Calculated properties

TiVO4 in Cmmm by DFT-PBE → unit-cell volume 124.6 Å³, number of atoms in the cell 12, volume per atom 10.38 Å³
Ni5Be3H in P4/mmm by DFT-r2SCAN → conventional cell volume 74.88 Å³, number of formula units Z 1, volume per atom 8.320 Å³
Cu2HgSnS4 in C2 by DFT-PBEsol → unit cell volume (16 atoms) 334.0 Å³
LiCuNbO4 in C2/c by DFT (LDA) → unit cell volume (Z = 4) 303.5 Å³, volume per atom 10.84 Å³